With DFT-PBE, we obtain for Ni₄Sb₅Sc₅ [I-4, no. 82] a unit-cell volume (Z = 2) of 564.5 Å³. With MACE-MPA-0 (machine-learned potential), we obtain for NiPd₅ [R32, no. 155] a unit cell volume (hexagonal axes, 18 atoms) of 267.4 Å³.